Computed values

According to r²SCAN, S1 Se1 Si1 (space group I4₁/a, tetragonal) has a cell volume V (Z = 16) of 1980 Å³.
At the SevenNet-l3i5+D3(BJ) (machine-learned potential) level, GaAl4As2P3 (space group P1) shows a unit cell volume (10 atoms) of 211.2 Å³.